DFT results

compound; space group; case; method; result; measured
orthorhombic Ca2Pb; Pnma; -; r²SCAN + SOC; r2SCAN band gap with spin-orbit coupling 0.18 eV; band gap = 0.45 eV (approximate)
triclinic Na25ZrNb7O32; P1; -; r2SCAN meta-GGA; compression modulus 74 GPa; -
Pt11Al5; P2/m; neutral Pt vacancy (site 1 of 7), 32-atom cell; r²SCAN+SOC; density of states within about 0.4 eV of the Fermi energy 0.339 states/eV per atom; -
C18H6Mg3O12; R-3; -; r²SCAN and r²SCAN+rVV10; "high-frequency dielectric constant ε∞ 3.09; ε_ion 2.20; real part of the refractive index 1.76; refractive index anisotropy (Δn) 0.367; sub-bandgap reflectance 0.075; electronic polarizability αe 36.4 Å³ per formula unit"; -